{"formula": "NbSi", "sg": "Cmcm", "case": "temperature: 20", "xc": "self-consistent phonons (a learned potential corrected by r2SCAN, on DFT's structure as the potential relaxed it when warm)", "vibrational entropy at 20 K by SCPH in a potential corrected to r2SCAN [J/(mol K)]": 0, "temperature from which it is stable by SCPH in a potential corrected to r2SCAN [K]": 0.0}